Li2MgZrO4 (P2/c) | r2SCAN+rVV10 | unit cell volume (16 atoms) 159.4 Å³ | volume per atom 9.960 Å³
Sr2Ru4GaGeAs2 (Amm2) | r2SCAN+SOC | unit cell volume 385.5 Å³ | number of atoms in the cell 20
Mg3Mn2Ga (Fd-3m) | r2SCAN | unit cell volume 1775 Å³ | number of formula units Z 16 | volume per atom 18.49 Å³
SnO2 (Ama2) | HSE06 | unit cell volume (Z = 8) 565.0 Å³
MgAlGaO4 (Imma) | r2SCAN | unit cell volume 270.0 Å³ | number of atoms in the cell 28 | volume per atom 9.644 Å³
Zr3Zn (Pm-3n) | r2SCAN | unit cell volume 165.1 Å³ | number of atoms in the cell 8
Na2CeNiO4 (P4_122) | r2SCAN+U | unit cell volume (32 atoms) 396.5 Å³ | volume per atom 12.39 Å³
LiTlO (P3m1) | r2SCAN | unit cell volume 48.66 Å³ | number of atoms in the cell 3
Ag3AuCl4 (P-43m) | PET-OMat-S (machine-learned potential) | unit cell volume (Z = 1) 220.7 Å³
TiMoVN3 (Imm2) | r2SCAN | unit cell volume (12 atoms) 113.6 Å³
Sr3CaN2F2 (R-3m) | r2SCAN | unit cell volume (hexagonal axes) 868.8 Å³ | number of formula units Z 6
Ba5Ga6F2 (P-3c1) | r2SCAN | unit cell volume 762.1 Å³ | number of formula units Z 2
Rb3K3Cd6As4P2 (C2/m) | HSE06 | unit cell volume 1109 Å³ | number of atoms in the cell 36 | volume per atom 30.80 Å³
Au2Sn (I4/mmm) | PET-OMat-S (machine-learned potential) | unit cell volume 124.1 Å³ | number of atoms in the cell 6 | volume per atom 20.68 Å³
chalcopyrite ZnSnP2 (I-42d) | PET-OMAD-S (machine-learned potential) | unit cell volume (16 atoms) 356.5 Å³ | volume per atom 22.28 Å³
Cd2LiGe (F-43m) | r2SCAN+D3(BJ) | unit cell volume 302.2 Å³ | number of formula units Z 4